First-principles data

Within r²SCAN+rVV10, Ba2BiAlSe5 (No. 36) is found to have an elastic stiffness constant C11 of 84.4 GPa, an elastic stiffness constant C12 of 26.2 GPa, an elastic stiffness constant C13 of 32.9 GPa, an elastic stiffness constant C22 of 57.1 GPa, an elastic stiffness constant C23 of 31.6 GPa and an elastic stiffness constant C33 of 53.5 GPa. BaBe2N2 (No. 140) was studied in r²SCAN, where its elastic stiffness constant C11 equals 234 GPa, its elastic stiffness constant C12 equals 137 GPa, its elastic stiffness constant C13 equals 31.7 GPa, its elastic stiffness constant C33 equals 146 GPa, its elastic stiffness constant C44 equals 39.7 GPa and its elastic stiffness constant C66 equals 144 GPa. NaBa4B3N6 (Im-3m) was studied in r²SCAN, where its elastic stiffness constant C11 equals 116 GPa, its elastic stiffness constant C12 equals 43.6 GPa and its elastic stiffness constant C44 equals 29.2 GPa. Within r²SCAN, YV2Co2 (I4/mmm) is found to have an elastic stiffness constant C11 of 234 GPa, an elastic stiffness constant C12 of 132 GPa, an elastic stiffness constant C13 of 107 GPa, an elastic stiffness constant C33 of 183 GPa, an elastic stiffness constant C44 of 59.3 GPa and an elastic stiffness constant C66 of 75.2 GPa. Within r²SCAN, Ti3Nb2C4 (No. 12) is found to have an elastic stiffness constant C46 of 3.9 GPa. ordered Zr0.25Ti0.75Ir (No. 123) was studied in r²SCAN, where its elastic stiffness constant C11 equals 328 GPa, its elastic stiffness constant C12 equals 183 GPa, its elastic stiffness constant C13 equals 158 GPa, its elastic stiffness constant C33 equals 376 GPa, its elastic stiffness constant C44 equals 83.5 GPa and its elastic stiffness constant C66 equals 121 GPa. CrSbS3 (No. 11) was studied in r²SCAN+rVV10, where its elastic stiffness constant C44 equals 9.0 GPa, its elastic stiffness constant C55 equals 12.8 GPa, its elastic stiffness constant C66 equals 38.6 GPa, its elastic stiffness constant C15 equals 0.0 GPa, its elastic stiffness constant C25 equals -1.0 GPa and its elastic stiffness constant C35 equals 0.0 GPa. Ca2SF2 (P-3m1) was studied in r²SCAN, where its elastic stiffness constant C11 equals 118 GPa, its elastic stiffness constant C12 equals 41.5 GPa, its elastic stiffness constant C13 equals 51.0 GPa, its elastic stiffness constant C33 equals 136 GPa, its elastic stiffness constant C44 equals 51.4 GPa and its elastic stiffness constant C14 equals 1.1 GPa. Within r²SCAN, Ca3Pd2 (No. 148) is found to have an elastic stiffness constant C15 of -1.6 GPa. TiCoPt2 (No. 123) was studied in r²SCAN, where its elastic stiffness constant C11 equals 343 GPa, its elastic stiffness constant C12 equals 182 GPa, its elastic stiffness constant C13 equals 157 GPa, its elastic stiffness constant C33 equals 376 GPa, its elastic stiffness constant C44 equals 137 GPa and its elastic stiffness constant C66 equals 193 GPa. Cd4BeSe5 (I-4) was studied in r²SCAN+rVV10 and r²SCAN, where its elastic stiffness constant C16 equals 7.7 GPa. Within r²SCAN, Sr2ZnGa3 (No. 8) is found to have an elastic stiffness constant C11 of 91.1 GPa, an elastic stiffness constant C12 of 25.9 GPa, an elastic stiffness constant C13 of 15.6 GPa, an elastic stiffness constant C22 of 102 GPa, an elastic stiffness constant C23 of 27.8 GPa and an elastic stiffness constant C33 of 90.1 GPa. Within r²SCAN, Sr2Al2Si (No. 12) is found to have an elastic stiffness constant C44 of 45.1 GPa, an elastic stiffness constant C55 of 39.8 GPa, an elastic stiffness constant C66 of 29.0 GPa, an elastic stiffness constant C15 of -4.7 GPa, an elastic stiffness constant C25 of 0.2 GPa and an elastic stiffness constant C35 of -14.8 GPa. FeCoSi2 (P21) was studied in r²SCAN, where its elastic stiffness constant C11 equals 411 GPa, its elastic stiffness constant C12 equals 145 GPa, its elastic stiffness constant C13 equals 143 GPa, its elastic stiffness constant C22 equals 416 GPa, its elastic stiffness constant C23 equals 144 GPa and its elastic stiffness constant C33 equals 413 GPa. Bi6TiV2O16 (No. 5) was studied in r²SCAN, where its elastic stiffness constant C11 equals 83.7 GPa, its elastic stiffness constant C12 equals 24.5 GPa, its elastic stiffness constant C13 equals 47.3 GPa, its elastic stiffness constant C22 equals 132 GPa, its elastic stiffness constant C23 equals 29.0 GPa and its elastic stiffness constant C33 equals 135 GPa. Within r²SCAN, CrNi2Si3 (No. 26) is found to have an elastic stiffness constant C11 of 297 GPa, an elastic stiffness constant C12 of 156 GPa, an elastic stiffness constant C13 of 170 GPa, an elastic stiffness constant C22 of 298 GPa, an elastic stiffness constant C23 of 86.3 GPa and an elastic stiffness constant C33 of 334 GPa.